We ran DFT (r2SCAN) on Ti₃InO (Cmmm, no. 65) and found that its electron-phonon interaction constant lambda is 0.350 and its electronic MFP λe (T = 300 K) is 3.545 nm.

When Ta2TiMoP4 (Pmm2) is calculated with DFT (r2SCAN) (remark: doubtful), the electron-phonon interaction constant lambda is 0.115 and the electronic MFP λe (T = 300 K) is 17.32 nm.